First-principles data

InSbSe (Cm, monoclinic), I_Se defect, Wyckoff 2a (0.89, 0, 0.22), at the chemical potential limit that most favors the defect
functional: r2SCAN+rVV10 with HSE06 band edges
remark: further charges may be stable
formation energy at the VBM for charge state +1: 0.19 eV
formation energy at the VBM for charge state 0: 1.50 eV
formation energy at the VBM for charge state -1: 2.72 eV

Sr2MgAs2 (Cmc21), La on Sr's site, site 4a at 0 0.04 0, in the growth that favours it most
functional: r2SCAN+rVV10 with HSE06 band edges
remark: further charges may be stable
formation energy at the VBM for charge state +1: -0.84 eV
formation energy at the VBM for charge state 0: 0.98 eV

ZrSe₃ (P2₁/m, monoclinic), Hᵢ defect, at the chemical potential limit most favorable to the defect
functional: r2SCAN+rVV10 with HSE06 band edges
remark: further charges may be stable
formation energy at the VBM for charge state +1: 1.15 eV
formation energy at the VBM for charge state 0: 2.09 eV
formation energy at the VBM for charge state -1: 2.96 eV

Na2SiO2(OH)2·4H2O (P-1), interstitial H, in the growth that favours it most
functional: r2SCAN+rVV10 with HSE06 band edges
formation energy at the VBM for charge state +1: -2.21 eV
formation energy at the VBM for charge state -1: 6.02 eV

BaSn2O3 (C2/c), Sb on Sn's site, in the growth that favours it most
functional: r2SCAN with HSE06 band edges
remark: further charges may be stable
formation energy at the VBM for charge state 0: 0.99 eV

SrLaMgTaO6 (Pc), N on O's site, site 2a at 0.5 0.03 0.71, in the growth that favours it most
functional: r2SCAN with HSE06 band edges
remark: further charges may be stable
formation energy at the VBM for charge state +3: -2.35 eV
formation energy at the VBM for charge state +2: -1.27 eV
formation energy at the VBM for charge state 0: 2.15 eV
formation energy at the VBM for charge state -1: 4.24 eV

MgAl₂S₄ (R3̄m, rhombohedral), V_S defect, 6c site (0, 0, 0.3), most favorable growth conditions for this defect
functional: r2SCAN+rVV10 with HSE06 band edges
remark: further charges may be stable
formation energy at the VBM for charge state +2: -1.54 eV
formation energy at the VBM for charge state +1: -0.19 eV
formation energy at the VBM for charge state 0: 1.14 eV

ordered Sr₀.₅Ca₀.₅CO₃ (Pmc2₁, orthorhombic), V_Ca defect, at the chemical potential limit most favorable to the defect
functional: r2SCAN with HSE06 band edges
remark: further charges may be stable
formation energy at the VBM for charge state -1: 3.72 eV
formation energy at the VBM for charge state -2: 6.15 eV